Simulation summary

Formula & Space group & Functional & Result \\
\hline
Hg4SeS2Te & Pm, monoclinic & BEEF-vdW & cell volume 251.4 Å³; number of atoms in the cell 8 \\
Ba2ZnS3 (barium zinc sulfide) & Pnma, orthorhombic & HSE06 hybrid DFT & cell volume 645.1 Å³; number of atoms in the cell 24; volume per atom 26.88 Å³ \\
BaPbTiO4 & I4mm & r2SCAN meta-GGA & unit-cell volume 210.2 Å³; number of atoms in the cell 14 \\
intermetallic Co3Cu2 & P-3m1, trigonal & MACE-MPA-0 (machine-learned potential) & cell volume V (Z = 2) 113.1 Å³ \\
ScZr2N2 (scandium zirconium nitride) & R-3m, rhombohedral & r2SCAN meta-GGA & volume of the unit cell (hexagonal axes) 214.7 Å³; number of atoms in the cell 15; volume per atom 14.31 Å³ \\
MgHg4Zn2Te7 (magnesium mercury zinc telluride) & Imm2, orthorhombic & DFT (PBEsol) & volume of the conventional unit cell (Z = 2) 908.2 Å³ \\
gallium sesquiselenide (Ga2Se3) & Cm, monoclinic & DFT-LDA & unit cell volume 520.1 Å³; number of formula units Z 4 \\
ScAlN2 (scandium aluminum nitride) & P3m1, trigonal & DFT (PBE) & cell volume V (8 atoms) 100.3 Å³ \\
GaSbO4 & C2/m & PET-OMat-S (machine-learned potential) & unit-cell volume (24 atoms) 310.7 Å³; volume per atom 12.94 Å³ \\
Ga2AlAsTe2Se & Cm, monoclinic & r2SCAN+rVV10 & unit cell volume (Z = 2) 380.4 Å³ \\
CaCu2SiS4 & I-42m, tetragonal & PET-MAD-S 1.6 (machine-learned potential) & unit cell volume (Z = 2) 310.6 Å³ \\
Cs4PbCTe & R3m, rhombohedral & PET-OMat-S+D3(BJ) (machine-learned potential) & volume of the conventional unit cell (hexagonal axes, 21 atoms) 1110 Å³ \\
Ba5P5I3 & C2/m, monoclinic & r2SCAN+rVV10 & volume of the conventional unit cell (52 atoms) 1826 Å³ \\
Ta3CN2 & Amm2 & r2SCAN meta-GGA & volume of the conventional unit cell 280.2 Å³; number of formula units Z 4 \\
NaCl-type ytterbium(III) phosphide & - & rVV10 & cell volume 179.4 Å³; number of formula units Z 4 \\
intermetallic CaPtCu2 & R3m, rhombohedral & DFT (PBEsol) & volume of the unit cell (hexagonal axes) 223.1 Å³; number of atoms in the cell 12 \\